DFT (r2SCAN) run on rhombohedral PrYMg6 (space group R-3m, No. 166) finished: crystallographic density D_x = 3.11 g cm⁻³, decomposition energy ΔE_d (compound minus competing phases) = 2 meV/atom, total density of states (TDOS) at E_F = 0.46 per eV per atom
DFT (r2SCAN) run on tetragonal Cu2NiCo (space group P4/mmm, No. 123) finished: crystallographic density D_x = 9.032 g cm⁻³, average distance from each atom to its closest neighbor = 2.451 angstrom, mean nearest-neighbour (NN) distance of nickel for a coordination number of 12 = 2.518 angstrom, mean nearest-neighbour (NN) distance of copper for a coordination number of 12 = 2.518 angstrom
DFT (r2SCAN) run on VCuSi (space group P4/nmm) finished: crystallographic density D_x = 6.30 g cm⁻³, decomposition energy ΔE_d (compound minus competing phases) = 60 meV/atom, atomisation energy per atom = 4.73 eV atom⁻¹, total density of states (TDOS) at E_F = 0.19 per eV per atom
r²SCAN+rVV10 run on AgCd2GaSe4 (space group I-42m) finished: crystallographic density D_x = 5.64 g cm⁻³, decomposition energy ΔE_d (compound minus competing phases) = 2 meV/atom, atomisation energy per atom = 3.07 eV atom⁻¹ [lab value: AgCd2GaSe4 (orthorhombic wurtzite superstructure): density = 5.763 g/cm³ (calculated from lattice parameters)]
DFT (r2SCAN) run on Mo3Ni (space group Pm-3n) finished: crystallographic density D_x = 10.05 g cm⁻³, average distance from each atom to its closest neighbor = 2.500 angstrom, lattice parameter a = 4.857 angstrom, ⟨d_NN⟩ (Ni site, 12-fold coordination) = 2.715 angstrom
DFT (r2SCAN) run on Zr4In2BO (space group P-3m1) finished: crystallographic density D_x = 6.907 g cm⁻³, average distance from each atom to its closest neighbor = 2.523 angstrom, lattice parameter a = 3.424 angstrom, c-axis lattice parameter = 14.72 angstrom, ⟨d_NN⟩ (O site, 6-fold coordination) = 2.295 angstrom
DFT (r2SCAN) run on trigonal Ti2In2N (space group P-3m1, No. 164) finished: crystallographic density D_x = 6.89 g cm⁻³, decomposition energy ΔE_d (compound minus competing phases) = 123 meV/atom, atomisation energy per atom = 4.64 eV atom⁻¹, total density of states (TDOS) at E_F = 0.84 per eV per atom
DFT (r2SCAN) run on orthorhombic PdIn3 (space group Pnma, No. 62) finished: crystallographic density D_x = 8.67 g cm⁻³, atomisation energy per atom = 3.16 eV atom⁻¹, total density of states (TDOS) at E_F = 0.30 per eV per atom